Simulation summary

Boltzmann equation in PET-OMat, on a structure that the potential relaxed and DFT didn't run on CsCoMn2O6 (space group P-31m), temperature: 300 (remark: without scattering by spins) finished: κph,b (300 K, MLIP + BTE) = 40.66 W/m·K, lattice thermal conductivity along [001] at room temperature obtained by solving the BTE with MLIP force constants = 0.88 W/m·K